zinc-blende CdSe (space group F-43m); LDA; volume of the unit cell (8 atoms) 219.6 Å³
rhombohedral Li7TaO6 (space group R3); r2SCAN; volume of the unit cell (hexagonal axes) 383.9 Å³; number of formula units Z 3; volume per atom 9.140 Å³